First-principles data

| Formula | Symmetry | Method | Result |
|---|---|---|---|
| CdAl4SbAs2PSe | Pm | DFT (r2SCAN) | cell volume (Z = 2) 491.1 Å³; volume per atom 24.55 Å³ |
| magnesium tantalum vanadium oxide (Mg7Ta16VO48) | No. 69 | hybrid DFT (HSE06) | cell volume (Z = 4) 3286 Å³ |
| TiZn6 intermetallic | No. 166 | DFT (r2SCAN) | cell volume (hexagonal axes) 317.8 Å³; number of formula units Z 3 |
| Ba2ZnGaN | P21/m | r2SCAN+rVV10 | cell volume (Z = 2) 270.1 Å³; volume per atom 27.01 Å³ |
| aluminum nitride (AlN) | No. 160 | DFT (PBEsol) | cell volume (hexagonal axes) 314.4 Å³; number of atoms in the cell 30 |
| scandium sulfide (ScS2) | No. 12 | DFT (r2SCAN) | cell volume (Z = 4) 236.1 Å³ |
| CuZrTe2 | Pm | DFT (r2SCAN) | cell volume 204.6 Å³; number of atoms in the cell 8 |
| ordered MgNi5As1.5P0.5 | No. 5 | MACE-MPA-0 (machine-learned potential) | cell volume 426.0 Å³; number of atoms in the cell 32; volume per atom 13.31 Å³ |